crystal, theory, result
C2/m Y2Si2O7(110) on Amm2 BaTiO3(100), r2SCAN+rVV10, interfacial work of separation 1.47 J/m²; minimum interfacial distance 2.00 Å; interface dipole (ID) -0.34 eV
GdSb (100) (Fm-3m)/Co2Si (101) (Pnma), r2SCAN+rVV10, interfacial work of separation 2.38 J/m²; minimum interfacial distance 2.49 Å; contact potential difference Φ(film) − Φ(substrate) -0.88 eV